First-principles data

| Compound | Symmetry | Case | Method | Remark | Result |
|---|---|---|---|---|---|
| Co4GeSi | Pbam, #55 | double counting: fixed, bands: pbesol, kelvin: 600 | PBEsol+DMFT at 600 K with a fixed double counting, paramagnetic | - | paramagnet's gap by DMFT 0.0 eV; paramagnet's largest lasting local moment along one axis by DMFT 1.50 μB; largest instantaneous local moment along one axis by DMFT 1.79 μB |
| Y6SbP2S3 | P-1 | - | WC | - | density of states within about 0.4 eV of the Fermi level 0.326 states/eV per atom |
| hexagonal barium titanium sulfide | P6_3/mmc, #194 | - | r²SCAN + SOC | The undoped crystal's own electrons and holes change the coefficient by 10 μV/K or more up to 10²⁰ per cm³ at 300 K, up to 10²⁰ at 600 K and up to 10²¹ at 900 K, and the second set's often at heavier doping and lower temperature too. Those values, of which some even have their sign reversed, hang on the overlap, and on giving electrons and holes the same relaxation time. r2SCAN can close a real gap. HSE06 gives these bands a gap of 0.17 eV | undoped conductivity over relaxation time (300 K) 4.0 ×10¹⁸ per Ω m s; undoped conductivity over relaxation time (600 K) 7.6 ×10¹⁸ per Ω m s; undoped conductivity over relaxation time (900 K) 13 ×10¹⁸ per Ω m s |
| Li2SiTe3 | Cmc21 | - | r²SCAN+rVV10 | - | electron mass (along c) 0.47 m_e; electron mass (along a) 0.53 m_e; electron mass (along b) 0.80 m_e |
| CuScSeS | C2/m, #12 | - | r²SCAN shifted to the HSE06 gap | - | calculated onset above band gap 0.47 eV; onset of direct absorption at 10 per μm 2.41 eV; direct absorption at 589 nm 0.84 per μm; efficiency of an ideal solar cell 0.5 μm thick by direct absorption 16.1 % |
| La3Rh2Ga9 | Immm, #71 | - | r2SCAN | - | absorption of a small sphere in water (400 to 700 nm) 13 μm²/μm³; absorption of a small sphere in water (700 to 1350 nm) 3.5 μm²/μm³ |
| V6Ga2Al | P-1, #2 | - | r2SCAN | - | wavelength (dip in reflectance) 470 nm; reflectance (dip in reflectance) 53 % |
| CsYP2Se4S3 | C2, #5 | - | r²SCAN+rVV10 | - | mean Bader charge (Cs) 0.85 e; mean Bader charge (Y) 1.99 e; mean Bader charge (P) 0.98 e; mean Bader charge (Se) -0.59 e; mean Bader charge (S) -0.82 e |
| monoclinic rubidium tantalate | - | C_O defect, Wyckoff site 4i, x = 0.12, y = 0, z = 0.45 | HSE06 | - | transition level above valence band (+4/+3) 1.97 eV; transition level below conduction band (+4/+3) 3.16 eV; transition level above valence band (+3/+2) 2.90 eV; transition level below conduction band (+3/+2) 2.23 eV; transition level above valence band (+2/+1) 3.02 eV; transition level below conduction band (+2/+1) 2.11 eV |
| CsRbV2As4 | F-43m, #216 | - | r2SCAN | - | density 3.572 g/cm³; mean distance to the nearest neighbour 2.789 Å; lattice constant a 10.48 Å; mean distance from the As site to its 2 nearest neighbours 2.270 Å |
| C16H22N2O4S | P1, #1 | pressure: 4 GPa | r²SCAN+D3(BJ) | - | calculated smallest direct gap 1.366 eV |
| Li3Ba2GaBi4 | P-4m2, #115 | - | HSE06 | - | calculated band gap 0.0 eV |
| CoSi(BO3)2 | R-3, #148 | absolute temperature 300 K | r²SCAN+U | - | frequency below which heat is carried in 100 nm grains (50%) 158 cm-1; frequency below which heat is carried in 100 nm grains (90%) 392 cm-1 |
| HfTi7O16 | P1, #1 | uniaxial strain ε = +2% along [001] | GFN1-xTB (tight binding) | - | volume 10 Å³ per atom |
| RuPt3 | P4/nmm, #129 | - | r2SCAN | - | calculated band gap 0.0 eV |
| Cu2CoMn3(PO4)6 | P1, #1 | - | r²SCAN+U | - | field gradient Vzz (Co) 16.4 ×10²¹ V/m²; field gradient's asymmetry (Co) 0.88; quadrupole coupling size (Co) 167 MHz; highest NQR line (Co) 32.8 MHz |